Computed values

Li2O2 [P-6m2, No. 187] by r2SCAN with spin–orbit coupling => valence spin splitting 0.00 meV, conduction spin splitting 0.00 meV